ScFe4Al in F-43m, No. 216 by DFT (r2SCAN) -> bulk modulus 102 GPa
Mo6ZnSi in Pm-3 by DFT (r2SCAN) -> bulk modulus 252 GPa
TiFeNi6 in Fm-3m, No. 225 by DFT (r2SCAN) -> bulk modulus 210 GPa
AgInSTe in I212121, No. 24 by DFT (PBEsol) -> bulk modulus 50 GPa
Hf2MoSb in P4/mmm by PET-OMat-S (machine-learned potential) -> bulk modulus 134 GPa
infinite-layer SrCuO2 in P4/mmm by DFT (PBEsol) -> bulk modulus 123 GPa
GaAlIn3BAs6 in Cm, No. 8 by PET-OMat-S+D3(BJ) (machine-learned potential) -> bulk modulus 65 GPa
Be3Mn4Si3O12Se in P-43n by r2SCAN+U -> bulk modulus 121 GPa
Hf2AlN in R-3m, No. 166 by DFT (r2SCAN) -> bulk modulus 160 GPa
Sr4Ca3Pd2 in C2/m, No. 12 by DFT (r2SCAN) -> bulk modulus 20 GPa
Zn2Ga2O5 in R3m, No. 160 by DFT (r2SCAN) -> bulk modulus 184 GPa
Ru5Pt in P-62m, No. 189 by DFT (r2SCAN) -> bulk modulus 330 GPa
Y3BiS4Se2 in Pm, No. 6 by PET-OMAD-S+D3(BJ) (machine-learned potential) -> bulk modulus 45 GPa
Hg3Zn3S2Se4 in P3m1 by PET-MAD-S 1.6 (machine-learned potential) -> bulk modulus 55 GPa
Nb3Pt5 in P4/mmm, No. 123 by DFT (PBEsol) -> bulk modulus 255 GPa
Ba7Ag(BO3)6 in P-1 by DFT (r2SCAN) -> bulk modulus 61 GPa